Calculated properties

* ordered Al₀.₂₅In₀.₇₅Sb [P-43m]: HSE06 (remark: doubtful: it includes the strain energy of another functional's geometry) energy of mixing ΔE_mix (reference states: AlSb and InSb, both in space group F-43m) 5.235 meV/atom